Simulation summary

compound, space group, functional, effective density of valence states at 300 K [per cm³], distance to the next valence band of its spin [eV], distance to the valence top of the other spin [eV]
AmSb₃O₉, "Cmcm, #63", DFT (r2SCAN), 2.1e+21, 0.00, 0.97
BaVS3, Cc, DFT (r2SCAN), 1.9e+20, 0.00, 0.76
CrHP₂O₇·7H₂O, "P1̄, #2", r2SCAN+U+rVV10, 1.1e+21, 0.00, 0.65
cesium vanadium bromide Cs₂VBr₅, "I4mm, #107", r2SCAN+U+rVV10, 3.4e+20, 0.08, 0.52
potassium strontium cobalt chloride KSrCoCl₅, "C2/c, #15", r2SCAN+U+rVV10, 5.9e+20, 0.00, 0.23
rubidium cobalt chromium fluoride RbCoCrF₆, "C2/m, #12", r2SCAN+U, 1.5e+21, 0.00, 0.45
MnFe2(PO4)3, C2/c, r2SCAN+U, 1e+20, 0.09, 0.17
BaCe2AgS5, I4/mcm, DFT (r2SCAN), 1.9e+21, 0.00, 0.18
perovskite erbium manganite, -, r2SCAN+U, 1.1e+20, 0.56, 1.73
rubidium lithium neptunium chloride Rb₃Li₂NpCl₉, "P3̄m1, #164", r2SCAN+rVV10, 2.5e+20, 0.00, 0.17
UGeCl6, R-3, r2SCAN+U, 9.6e+18, 0.63, 0.89
cesium chromium fluoride Cs₂CrF₆, "Fm3̄m, #225", r2SCAN+U, 1.4e+21, 0.00, 1.66
cadmium gallium tungsten oxide CdGaWO₅, "C2/c, #15", r2SCAN+U, 9.9e+19, 0.32, 1.96
lanthanum molybdenum oxide La₂Mo₂O₇, "I4₁/a, #88", r2SCAN+U, 2e+20, 0.03, 2.18